DFT results

* Bi$_{2}$GeTe$_{4}$ (space group No. 166): vdW-DF3-opt2 conventional cell volume (hexagonal axes, Z = 3) 678.5 Å³
* TiW$_{2}$ZrSi$_{4}$ (space group No. 25): SevenNet-l3i5 (machine-learned potential) unit cell volume 127.2 Å³, number of formula units Z 1, volume per atom 15.90 Å³
* Eu$_{3}$Pt$_{4}$In$_{4}$ (space group No. 217): MACE-MPA-0 (machine-learned potential) unit cell volume 562.1 Å³, number of formula units Z 2
* Ru$_{3}$Mo$_{3}$Ni$_{2}$ (space group No. 99): DFT (PBEsol) unit cell volume 107.0 Å³, number of atoms in the cell 8
* SrGa2Al (space group Pnma): r²SCAN+D3(BJ) unit cell volume 358.5 Å³, number of atoms in the cell 16, volume per atom 22.41 Å³
* In$_{4}$GaAs$_{5}$ (space group No. 44): SevenNet-0 (machine-learned potential) conventional cell volume (20 atoms) 568.4 Å³
* TiGeO$_{4}$ (space group No. 65): DFT (r2SCAN) volume of the unit cell (12 atoms) 118.6 Å³
* HfTaC$_{2}$ (space group No. 166): SevenNet-0 (machine-learned potential) unit-cell volume (hexagonal axes) 142.0 Å³, number of formula units Z 3, volume per atom 11.84 Å³